Simulation summary

Sc2TeS2 (space group Immm), fluorine substituting for sulfur
functional: r2SCAN+rVV10 with HSE06 band edges
remark: further charges may be stable
donor level (+/0) above E_v: 1.50 eV
donor level (+/0) below E_c: 0.03 eV

AlInSi2O6 (space group P312)
functional: r2SCAN+D3(BJ)
average volume per atom: 12.6 Å3/atom

AlGeS (space group R-3m)
functional: r2SCAN+SOC
remark: The undoped crystal's own electrons and holes change the coefficient by 10 μV/K or more up to 10¹⁸ per cm³ at 600 K and up to 10¹⁹ at 900 K, and the second set's often at heavier doping and lower temperature too. Those values hang on the gap, and on giving electrons and holes the same relaxation time. r2SCAN usually makes a gap too narrow. HSE06 gives these bands a gap of 0.78 eV
σ_a/τ (undoped, 300 K): 0.00031 ×10¹⁸ per Ω m s
σ_a/τ (undoped, 600 K): 0.096 ×10¹⁸ per Ω m s
σ_a/τ (undoped, 900 K): 0.81 ×10¹⁸ per Ω m s
intrinsic σ/τ along c at room temperature: 4.9e-05 ×10¹⁸ per Ω m s
intrinsic σ/τ along c at 600 K: 0.016 ×10¹⁸ per Ω m s
intrinsic σ/τ along c at 900 K: 0.13 ×10¹⁸ per Ω m s

wurtzite GaN (space group P63mc), S on N's site next to Sn on Ga's site
functional: HSE06
binding energy ((S_N–Sn_Ga) (q = +2) formed from S_N (q = +1) + Sn_Ga (q = +1), positive if bound): -0.90 eV
binding energy ((S_N–Sn_Ga) (q = +1) formed from S_N (q = +1) + Sn_Ga (q = +1) + e⁻, positive if bound): -0.75 eV

intermetallic CaRuIn4 (space group Pmma)
functional: r²SCAN
imaginary part of the interband dielectric function at 3 eV: 16
imaginary part of the interband dielectric function at 5 eV: 7.6

titanium nickel bismuth antimonide (Ti3Ni4Bi2Sb2) (space group I-42m)
functional: r²SCAN
ratio of bulk to shear moduli (K/G): 1.89
longitudinal sound velocity: 4.90 km s⁻¹
S-wave velocity V_S: 2.73 km s⁻¹
v_m: 3.04 km s⁻¹
Debye temperature: 339 K
theoretical minimum κ_L: 0.81 W m-1 K-1

beryllium mercury selenide (Be3HgSe4) (space group P-43m)
functional: r²SCAN
CBM effective mass: 0.16 m₀

intermetallic Y5Ag(110) slab (space group P4/mmm), 7.5 Å thick layer
functional: HSEsol
vacuum work function: 2.84 eV

Cu3SbS3 (space group P21/c)
functional: r²SCAN
calculated E_g^dir (with SOC): 1.05 eV
observed: Cu3SbS3 (I-43m): band gap 1.0 eV (approximate)

C4H4ClCuN2S (space group P-1)
functional: r2SCAN+SOC
SOC-induced valence-band spin splitting: 0.00 meV
spin-splitting coefficient α_VB: 0.00 eV Å
spin-orbit-induced spin splitting in the conduction band: 0.00 meV
CB spin-splitting coefficient α: 0.00 eV Å

intermetallic Fe2Ga5 (space group P4/mbm)
functional: r²SCAN
shear modulus: 55 GPa
Young's modulus E: 140 GPa

cesium gold lead telluride (CsAuPbTe2) (space group Cmme)
functional: LDA
average volume per atom: 36.0 Å3/atom

K2MnPO3F4 (space group P21/c)
functional: r2SCAN+U
m_h* along b: 3.0 m₀

In5AlP3As3 (space group P3m1)
functional: PET-OMat-S (machine-learned potential)
lowest optical phonon frequency at Γ (imaginary shown as negative): 31.27 1/cm
mean phonon thermal conductivity κ_ph at a temperature of 300 K: 18.98 W m-1 K-1
κ_L perpendicular to c at room temperature: 21.04 W m-1 K-1
c-axis κ_lat at room temperature: 14.86 W m-1 K-1
average lattice thermal conductivity of the isotopically pure crystal at room temperature: 19.03 W m-1 K-1

MgAl2Se4 (space group R-3m)
functional: r2SCAN+rVV10
shear modulus: 20 GPa
Young's modulus E: 51 GPa

BiF5 (bismuth(V) fluoride) (space group C2/c)
functional: r2SCAN+rVV10
CBM effective mass: 0.99 m₀